DFT results

formula, symmetry, theory, "speed of sound (shear waves, polycrystal) [km s⁻¹]", θ_D^el [K]
triclinic LiAgGa2Se3Te, No. 1, PBEsol, 1.838, 209.8